Calculated properties

Formula, Symmetry, Case, Method, Result
BaYAgF6, P-31c, -, DFT (r2SCAN), formation enthalpy -3.54 eV atom⁻¹
LaNi4Zn8, C2/m, "Cu substituting for Zn (10-fold site), 1 in 16", DFT-PBEsol, DOS within ~0.4 eV of EF 0.547 states/eV per atom
CsNaPaS3, "P21/m, monoclinic", -, r²SCAN+rVV10, me* along b 5.8 m_0; electron effective mass along the a axis 9.0 m_0
Sn3SeS2, Immm, -, r²SCAN+rVV10, absorption cross section per unit volume of a small sphere in water from 400 to 700 nm 8.2 μm²/μm³; absorption cross section per unit volume of a small sphere in water from 700 to 1350 nm 2.4 μm²/μm³